Simulation summary

| crystal | space group | theory | result |
|---|---|---|---|
| tetragonal Mo2RhNi | I4/mmm | optPBE-vdW | volume of the unit cell 113.1 Å³; number of formula units Z 2 |
| cubic La4C | Pm-3m | r²SCAN | unit-cell volume 155.6 Å³; number of formula units Z 1 |
| Mg2Zn3Ga4 | Fmmm | PET-OMAD-S (machine-learned potential) | unit-cell volume 609.6 Å³; number of atoms in the cell 36 |
| trigonal Ag2Cu7 | P-31m | SevenNet-l3i5 (machine-learned potential) | cell volume (Z = 1) 120.2 Å³ |
| orthorhombic Cu4Zn2Ge | Cmmm | r²SCAN | unit-cell volume 187.5 Å³; number of atoms in the cell 14; volume per atom 13.39 Å³ |
| Sr3Ru4O12 | I4/mmm | r²SCAN | cell volume 469.7 Å³; number of formula units Z 2; volume per atom 12.36 Å³ |
| hexagonal ZrZnP | P-62m | PBE | cell volume V (Z = 3) 145.8 Å³; volume per atom 16.20 Å³ |
| La2YO3 | P-3m1 | r²SCAN | volume of the conventional unit cell (6 atoms) 95.82 Å³ |
| monoclinic InGaSTe | Pm | vdW-DF3-opt1 | volume of the conventional unit cell (8 atoms) 207.7 Å³ |
| monoclinic P2Se | C2/m | HSE06+D3(BJ) | unit cell volume (12 atoms) 260.3 Å³ |
| orthorhombic HgSe | Pnma | HSE06+D3 | unit cell volume 230.1 Å³; number of formula units Z 4; volume per atom 28.76 Å³ |
| SrMg2H6 | P4/mmm | r2SCAN+rVV10 | cell volume (9 atoms) 113.3 Å³ |